DFT results

Compound, Symmetry, Functional, Remark, Result
YMn2Hg, R3m, BEEF-vdW, doubtful, unit cell volume (hexagonal axes) 247.2 Å³; number of formula units Z 3; volume per atom 20.60 Å³
rhombohedral Be2Zn5S5Te2, R3m, PBEsol, -, unit cell volume (hexagonal axes) 845.6 Å³; number of atoms in the cell 42; volume per atom 20.13 Å³
LaZnAsN, R3m, r²SCAN, -, unit cell volume (hexagonal axes) 249.1 Å³; number of formula units Z 3; volume per atom 20.76 Å³
B2 YRh, -, PET-OMAD-S (machine-learned potential), -, unit cell volume 38.61 Å³; number of atoms in the cell 2; volume per atom 19.30 Å³
NaTa7Nb2W4Se2, P4/mmm, r²SCAN, -, unit cell volume 283.0 Å³; number of formula units Z 1
kesterite Cu2MnGeS4, -, HSE06, -, unit cell volume 312.0 Å³; number of formula units Z 2
orthorhombic Zr2PdSi2, Immm, PET-OMat-S (machine-learned potential), -, unit cell volume (10 atoms) 171.6 Å³
tetragonal BaSrMoO4, I4mm, PET-OMat-S (machine-learned potential), -, unit cell volume (Z = 2) 221.3 Å³
orthorhombic In2B2NAs3, Amm2, HSE06, -, unit cell volume (16 atoms) 288.3 Å³
cubic lead (Pb), Fm-3m, PBE, -, unit cell volume 128.1 Å³; number of atoms in the cell 4
cubic Ba2SrSO6, Fm-3m, PBEsol, -, unit cell volume (Z = 4) 537.0 Å³
In2B3N5, I-4m2, MACE-MPA-0 (machine-learned potential), -, unit cell volume 182.9 Å³; number of formula units Z 2
orthorhombic Mn2C, Pnnm, MACE-MPA-0 (machine-learned potential), -, unit cell volume 56.20 Å³; number of formula units Z 2; volume per atom 9.366 Å³
trigonal InGa2AlSb4, P3m1, PET-MAD-S 1.6 (machine-learned potential), -, unit cell volume 244.4 Å³; number of atoms in the cell 8; volume per atom 30.55 Å³
tetragonal NpTe2, P4/nmm, r2SCAN+rVV10, -, unit cell volume 179.8 Å³; number of formula units Z 2; volume per atom 29.96 Å³
double perovskite Ba2MnMoO6, -, PBEsol, doubtful, unit cell volume 509.9 Å³; number of formula units Z 4
tetragonal calcium plumbate (Ca2PbO4), I4/mmm, SevenNet-l3i5 (machine-learned potential), -, unit cell volume 218.6 Å³; number of formula units Z 2
monoclinic Hf2NbSnS8, P2/m, rVV10, -, unit cell volume (12 atoms) 268.5 Å³; volume per atom 22.38 Å³
orthorhombic BaSnHf2O6, Pmm2, r²SCAN, -, unit cell volume (10 atoms) 142.9 Å³
orthorhombic Cs2PbClI3Br2, Fmm2, PET-OMat-S (machine-learned potential), -, unit cell volume 1590 Å³; number of formula units Z 4
monoclinic Li6SbAsO8, P2, PBEsol, -, unit cell volume 143.0 Å³; number of atoms in the cell 16
SiGeC14, Imm2, GFN1-xTB (tight binding), -, unit cell volume 227.0 Å³; number of formula units Z 2; volume per atom 7.094 Å³
monoclinic yttrium hafnate (Y2Hf2O7), C2/m, r²SCAN, -, unit cell volume 355.6 Å³; number of formula units Z 2
TaIrNiAl, R3m, HISS, -, unit cell volume (hexagonal axes) 169.2 Å³; number of formula units Z 3
CsKNa2Te2, P4mm, MACE-MPA-0 (machine-learned potential), -, unit cell volume 230.0 Å³; number of formula units Z 1
monoclinic Fe3Pt6MnNi2, C2/m, PBEsol, not the ground state, unit cell volume (24 atoms) 320.8 Å³
monoclinic LuYTa2O8, P2, PBE, -, unit cell volume (Z = 1) 149.6 Å³; volume per atom 12.47 Å³
Mn3RhN antiperovskite, -, r²SCAN, -, unit cell volume 60.55 Å³; number of atoms in the cell 5; volume per atom 12.11 Å³
tetragonal YLuO2H2, P-4m2, MS1, -, unit cell volume (Z = 2) 142.2 Å³
β-brass (CuZn), Pm-3m, LDA, -, unit cell volume 23.82 Å³; number of formula units Z 1; volume per atom 11.91 Å³
YScAu, I4mm, OFR2, -, unit cell volume (Z = 2) 141.5 Å³
rhombohedral Th2ReTe, R-3m, r2SCAN+rVV10, -, "unit cell volume (hexagonal axes, 12 atoms) 348.5 Å³"